Calculated properties

| crystal | symmetry | method | Weiss constant θ [K] |
|---|---|---|---|
| orthorhombic Fe₄MnSr₅O₁₀ | Fmmm, orthorhombic | r2SCAN meta-GGA | -331 |